Computed values

Compound, Space group, Case, Functional, Result
C16H18O2, "Fdd2, no. 43", -, r2SCAN+rVV10 shifted to the HSE06 gap, onset of direct absorption at 1 per μm 4.33 eV; computed onset above band gap 0.03 eV; onset of direct absorption at 10 per μm 4.34 eV; direct absorption at 589 nm 0.00 per μm; efficiency of an ideal solar cell 0.5 μm thick by direct absorption 0.0 %
CrVMoO7, "P-1, no. 2", for T = 600 K, r2SCAN+U, frequency below which heat is carried (90%) 395 cm-1
K2CaHgF6, "P21/c, no. 14", -, r2SCAN, energy of formation -2.94 eV/atom
MgZr3Rh4, "R-3m, no. 166", -, r2SCAN, plasma frequency 4.53 eV; rms Fermi velocity 4.21 ×10⁵ m/s; resistivity times mean free path 10.8 ×10⁻¹⁶ Ω m²; lowest plasma frequency 4.35 eV; highest plasma frequency 4.62 eV; resistivity times mean free path along best axis 10.5 ×10⁻¹⁶ Ω m²
ordered Cu2Sn0.5Ge0.5Te3, "Cm, no. 8", -, PBEsol, computed band gap 0.00 eV
Tl2TaBr2Cl4, "C2/m, no. 12", -, r2SCAN+rVV10, hole mass (along b) 2.4 m_e; hole mass (along c) 6.2 m_e; hole mass (normal to the bc plane) 9.7 m_e
Ba2ScAlO5, "Cm, no. 8", -, HSE06, computed least direct gap 3.31 eV; computed band gap with spin-orbit coupling 3.32 eV
Rb3Ca2HgF9, "P-3m1, no. 164", -, r2SCAN shifted to the HSE06 gap, onset of direct absorption at 1 per μm 7.01 eV; computed onset above band gap 1.31 eV; onset of direct absorption at 10 per μm 7.17 eV; direct absorption at 589 nm 0.00 per μm; efficiency of an ideal solar cell 0.5 μm thick by direct absorption 0.0 %
W4TaN5, "P-6m2, no. 187", -, MACE-MPA-0 (machine-learned potential), volume 10.1 Å³/atom
ZrFe3Si2, "P6/mmm, no. 191", -, r2SCAN, bulk modulus 157 GPa
La2Pt6P3, "I41/amd, no. 141", -, r2SCAN, resistivity times mean free path along worst axis 146 ×10⁻¹⁶ Ω m²
Zr2Ta6O19, "P63/mcm, no. 193", -, r2SCAN+rVV10, energy of formation -3.25 eV/atom